{"formula": "CoNiCuAl2", "sg": "No. 156", "case": "+1.5% [0001]/[1-100] shear strain", "xc": "r2SCAN meta-GGA", "min. optical phonon freq. at Γ (imag. as negative) [cm⁻¹]": 143.1}